DFT results

With r2SCAN, we obtain for Mn3Ni4Ge4 in Immm a DOS(E_F) of 0.44 per eV per atom.
Calculations on rhombohedral WY6S12 in R-3 ((0001) biaxial strain, ε = -2.4%) with GLLB-SC yield a hole effective mass (harmonic mean over directions) of 0.656 m_e.
With r2SCAN+rVV10, we obtain for KLaPuBr6 in P-31c a magnitude of the Pu spin magnetic moment with spin-orbit coupling of 5.25 μB and a total spin moment M_spin with spin–orbit coupling (SOC) of 5.85 μB per formula unit.
With r2SCAN with HSE06 band edges, we obtain for Sc on Al's site in ScAl3C3 in P63/mmc (site 4f at 1/3 2/3 0.63, in the growth that favours it most) a defect formation energy at the valence band maximum (q = 0) of 0.86 eV, a defect formation energy at the valence band maximum (q = -1) of 1.91 eV and a defect formation energy at the valence band maximum (q = -2) of 3.01 eV.